We ran DFT-PBEsol on Ta2O5 (Cmmm) and found that its unit cell volume (Z = 2) is 192.8 Å³ and its volume per atom is 13.77 Å³.

When monoclinic bismuth tribromide (C2/m) is calculated with vdW-DF-cx, the unit cell volume (Z = 4) is 575.2 Å³.

When Rb2Sc2SnSe5 (P21/m) is calculated with r²SCAN+rVV10, the unit cell volume is 614.8 Å³ and the number of atoms in the cell is 20.

We ran DFT (LDA) on hexagonal ReZrSi (P-62m) and found that its unit cell volume (Z = 3) is 140.2 Å³.

We ran SevenNet-0+D3(BJ) (machine-learned potential) on orthorhombic CaSr2NP (Imma) and found that its unit cell volume (Z = 4) is 467.0 Å³.

We ran r²SCAN+rVV10 on tetragonal Hg6SiSe8 (P-42m) and found that its unit cell volume (Z = 1) is 422.6 Å³.

When BaIr (R-3m) is calculated with r²SCAN+D3(BJ), the unit cell volume (hexagonal axes) is 425.0 Å³, the number of formula units Z is 6 and the volume per atom is 35.42 Å³.

When rhombohedral BeGeAs2 (R3m) is calculated with PET-MAD-S 1.6 (machine-learned potential), the unit cell volume (hexagonal axes, Z = 3) is 239.8 Å³.

When hexagonal CsBrF2 (P6_3/mmc) is calculated with DFT-PBEsol, the unit cell volume (8 atoms) is 246.4 Å³ and the volume per atom is 30.80 Å³.

We ran DFT-PBEsol on costibite cobalt sulfoantimonide (Pmn2_1) and found that its unit cell volume (6 atoms) is 98.62 Å³.

We ran r²SCAN+rVV10 on tetragonal Zn2HgAg2 (I4/mmm) and found that its unit cell volume is 164.6 Å³ and its number of formula units Z is 2.

When B2 YZn (Pm-3m) is calculated with PET-MAD-S 1.6 (machine-learned potential), the unit cell volume (2 atoms) is 45.43 Å³.

We ran DFT (LDA) on orthorhombic ZnTm2BaO5 (Pnma) and found that its unit cell volume is 455.4 Å³, its number of formula units Z is 4 and its volume per atom is 12.65 Å³.

When Cs2TaBr2Cl2I2 (Fmmm) is calculated with r²SCAN+SOC, the unit cell volume is 1357 Å³, the number of formula units Z is 4 and the volume per atom is 37.69 Å³.

We ran rev-vdW-DF2 on GaCCl (P-3m1) and found that its unit cell volume (6 atoms) is 92.85 Å³ and its volume per atom is 15.47 Å³.

When monoclinic ULa2Tl3Te6 (C2/m) is calculated with r²SCAN+rVV10, the unit cell volume is 884.4 Å³ and the number of atoms in the cell is 24.